Computed values

Q: What does r2SCAN meta-GGA give for Hf3ZnO (Pm-3m, #221)?
A: The total spin moment per formula unit is 0.00 μB.

Q: What does r2SCAN meta-GGA give for RbNa2Al4Ti6N13 (P-3m1, #164)?
A: The net magnetic moment is 0.00 μB per formula unit.

Task: estimate the r2SCAN+U result for FeO2 (Pbca) (remark: the magnetic order is undecided).
Answer: net moment per formula unit 0.00 μB

Task: estimate the DFT (PBE) result for RbRu2P2 (I4/mmm).
Answer: net magnetic moment 0.00 μB/formula unit

Task: estimate the r2SCAN+rVV10 result for K2Pt3O8 (C2/m, #12) (remark: the magnetic order is undecided).
Answer: net moment 0.00 μB/formula unit

Task: estimate the DFT (PBEsol) result for RbAcMo2O8 (I-4).
Answer: total spin moment 0.00 μB/formula unit

Q: What does vdW-DF-cx give for Ca5Ir3S6O6 (P-62m, #189) (remark: another spin order may be lower)?
A: The total magnetic moment is 3.04 μB per formula unit.

Q: What does r2SCAN+rVV10 give for Ba2P2Se6 (P2_1/c, #14)?
A: The magnetic moment is 0.00 μB/formula unit.

Task: estimate the DFT (PBE) result for SmNi2Zn (Pmma, #51) (remark: 4f moments left out).
Answer: total spin moment 0.00 μB per formula unit

Q: What does LAK give for filled skutterudite PrRu4P12 (remark: 4f moments left out)?
A: The net moment is 0.00 μB/formula unit.

Q: What does DFT (PBEsol) give for Ba2Sc5Al3O2 (I4/mmm)?
A: The net magnetic moment is 0.00 μB/formula unit.

Q: What does r2SCAN meta-GGA give for AgPdF5 (Immm)?
A: The total magnetic moment is 0.32 μB/formula unit.

Task: estimate the r2SCAN meta-GGA result for FeTe2 (Pa-3).
Answer: magnetic moment 0.00 μB per formula unit

Task: estimate the r2SCAN meta-GGA result for CaNi2Al (Pmma).
Answer: total spin moment per formula unit 0.00 μB

Task: estimate the AM05 result for HfFeAg4 (F-43m) (remark: another spin order may be lower).
Answer: total magnetic moment per formula unit 2.09 μB

Q: What does r2SCANh give for Ti8TaSi15O47N (P1, #1)?
A: The magnetic moment per formula unit is 0.00 μB.

Task: estimate the r2SCAN+rVV10 result for Pt2SnTe2 (C2/m, #12).
Answer: magnetic moment per formula unit 0.00 μB

Q: What does r2SCANh give for PbMg3Ga8Sn4N16 (I-4m2, #119)?
A: The magnetic moment per formula unit is 0.00 μB.

Task: estimate the r2SCAN+rVV10 result for Mn3FeS6 (R-3, #148).
Answer: net magnetisation 7.0 μB per formula unit

Task: estimate the DFT (PBEsol) result for Ca2CrO4 (I4/mmm) (remark: another spin order may be lower).
Answer: magnetic moment 1.94 μB/formula unit

Task: estimate the r2SCAN meta-GGA result for Sc3InSe6 (R3, #146).
Answer: net magnetic moment 0.00 μB per formula unit

Task: estimate the r2SCAN+rVV10 result for CsHg2 (Imma, #74).
Answer: net moment 0.00 μB/formula unit

Task: estimate the r2SCAN+rVV10 result for Ba2LaMnSe5 (Cmc2_1, #36).
Answer: net moment 0.00 μB/formula unit

Q: What does r2SCAN meta-GGA give for Ba2Cu2Se3 (Imm2)?
A: The magnetic moment per formula unit is 0.00 μB.